Computed values

r2SCAN+U predicts that HgPuRuO₆ in C2/c, no. 15 has a volume of the conventional unit cell (Z = 4) of 502.6 Å³. r2SCAN+rVV10 gives RuCuAl₄ in C2/m, no. 12 a volume of the conventional unit cell (Z = 2) of 165.0 Å³.